First-principles data

We ran r2SCAN+U on tetragonal VNiMg14O16 (P4/mmm, #123) and found that its electron density-of-states effective mass is 14 mₑ, its effective density of states in the conduction band at room temperature is 1.2e+21 cm⁻³, its separation between the lowest conduction band and the next one of the same spin is 0.03 eV, its m_h* (DOS) is 27 mₑ, its 300 K effective density of valence-band states N_V is 3.6e+21 cm⁻³ and its E(VB) − E(VB−1) in the spin channel of the valence-band maximum is 0.00 eV.

We ran r2SCAN meta-GGA on Rb2BeH4 (Pnma) and found that its electron density-of-states effective mass is 1.7 mₑ, its effective density of states in the conduction band at room temperature is 5.3e+19 cm⁻³, its energy offset of the second conduction band from the first is 0.00 eV, its valence-band hole effective mass is 3.8 mₑ, its m_h* (DOS) is 8.3 mₑ and its 300 K effective density of valence-band states N_V is 6e+20 cm⁻³.

We ran r2SCAN+U+rVV10 on monoclinic MnCdH2F8 (C2/m, #12) and found that its electron density-of-states effective mass is 6.4 mₑ, its effective density of states in the conduction band at room temperature is 4e+20 cm⁻³, its separation between the lowest conduction band and the next one of the same spin is 0.23 eV, its spin splitting between the conduction band edges is 0.61 eV, its valence-band hole effective mass is 4.8 mₑ and its m_h* (DOS) is 4.0 mₑ.

We ran r2SCAN+rVV10 on tetragonal Ga2SbTe4 (P4/nnc, #126) and found that its electron density-of-states effective mass is 0.42 mₑ, its effective density of states in the conduction band at room temperature is 6.9e+18 cm⁻³, its energy offset of the second conduction band from the first is 0.00 eV, its valence-band hole effective mass is 0.55 mₑ, its m_h* (DOS) is 1.2 mₑ and its 300 K effective density of valence-band states N_V is 3.1e+19 cm⁻³.

When monoclinic VNp2Li2S6 (C2/m, #12) is calculated with r2SCAN meta-GGA, the electron density-of-states effective mass is 9.7 mₑ, the effective density of states in the conduction band at room temperature is 7.5e+20 cm⁻³, the separation between the lowest conduction band and the next one of the same spin is 0.00 eV, the spin splitting between the conduction band edges is 0.89 eV, the valence-band hole effective mass is 5.4 mₑ and the m_h* (DOS) is 3.2 mₑ.

When Cs3NiCl7 (P4/mbm) is calculated with r2SCAN+U+rVV10, the electron density-of-states effective mass is 14 mₑ, the effective density of states in the conduction band at room temperature is 1.3e+21 cm⁻³, the energy offset of the second conduction band from the first is 0.00 eV, the valence-band hole effective mass is 3.8 mₑ, the m_h* (DOS) is 16 mₑ and the 300 K effective density of valence-band states N_V is 1.7e+21 cm⁻³.

We ran r2SCAN meta-GGA on monoclinic KCON5 (P21/c, #14) and found that its electron density-of-states effective mass is 9.6 mₑ, its effective density of states in the conduction band at room temperature is 7.4e+20 cm⁻³, its energy offset of the second conduction band from the first is 0.00 eV, its valence-band hole effective mass is 13 mₑ, its m_h* (DOS) is 16 mₑ and its 300 K effective density of valence-band states N_V is 1.6e+21 cm⁻³.

When K2CuBr3 (Pnma) is calculated with r2SCAN+rVV10, the electron density-of-states effective mass is 0.36 mₑ, the effective density of states in the conduction band at room temperature is 5.4e+18 cm⁻³, the energy offset of the second conduction band from the first is 0.71 eV, the valence-band hole effective mass is 5.1 mₑ, the m_h* (DOS) is 13 mₑ and the 300 K effective density of valence-band states N_V is 1.1e+21 cm⁻³.